Computed values

Calculations on LiO4ScSi (Pnma, #62) with a learned potential, quasi-harmonic to first order, on a structure that the potential relaxed and DFT didn't yield a mean linear thermal expansivity at 300 K calculated with a machine-learned force field (MLFF) of 10.1 10⁻⁶/K, a MLIP-predicted mean CLTE, 300 K to 1000 K of 12.0 10⁻⁶/K, an average Grüneisen parameter at 300 K from a machine-learning potential of 1.296, a MLIP-predicted isochoric thermal pressure coefficient at 300 K of 3.44 MPa/K, a linear thermal expansion coefficient along the a axis at 300 K from a machine-learning potential of 9.5 10⁻⁶/K and a linear thermal expansivity parallel to b at T = 300 K (machine-learned force field) of 9.1 10⁻⁶/K.